Calculated properties

formula, space group, case, method, remark, average electron effective mass [m_e]
monoclinic AuOsBr6, C2/m, -, r²SCAN+rVV10, -, 2.10
Rb3Sc3PaTe8, R-3m, -, r²SCAN+rVV10, -, 1.10
tetragonal AgOsCl6, P4_2/m, -, r²SCAN, -, 3.80
trigonal Sr2CdI6, P-31m, -, mBEEF, doubtful, 0.59
Cd2Mn2SSe3, P1, +1.2% uniaxial strain along [001], r²SCAN, -, 0.20
orthorhombic LiCaN, Pnma, -, r²SCAN, -, 0.33
tetragonal ordered BiOBr0.5I0.5, P4mm, -, LDA, -, 0.36
trigonal KNaAsH, P3m1, -, HISS, -, 0.26
Ca4CdO5, I4/m, -, r²SCAN, -, 0.43
trigonal CdB2O3F2, P31m, -, rev-vdW-DF2, -, 0.54
triclinic ordered BaSe1.5S0.5, P1, -, r²SCAN+rVV10, -, 0.26
trigonal TiPd2O6, P-31m, -, GGA-PBEsol, -, 0.64
orthorhombic FrCs3Br4, Cmmm, -, TM, -, 0.39
triclinic Ca3PbGa4O10, P1, -, GGA-PBEsol, -, 0.42
orthorhombic La3YSe6, Pnnm, -, r²SCAN+rVV10, -, 0.49
powellite (calcium molybdenum oxide), -, -, "HSE06 with spin-orbit coupling where it matters, over all directions", -, 2.79
rhombohedral ordered Mg0.5Cd0.5S0.75Se0.25, R3m, -, GGA-PBEsol, -, 0.16
triclinic C15H17NO2, P-1, -, r²SCAN+rVV10, -, 13.00
scheelite-type dysprosium orthoniobate, -, -, r²SCAN, -, 3.00
orthorhombic Ag2SbGaSe4, Aem2, -, GGA-PBEsol, doubtful, 0.47
BaMg2As2, Pnma, -, r²SCAN+rVV10, -, 0.47
trigonal In2AlPAs2, P3m1, at 6 GPa, HSE, doubtful, 0.11
orthorhombic dicalcium stannate (Ca2SnO4), Pbam, +1.5% biaxial strain in the (010) plane, GGA-PBEsol, -, 0.36
tetragonal GaSb2O4Br, P4/mmm, -, TASK, -, 0.29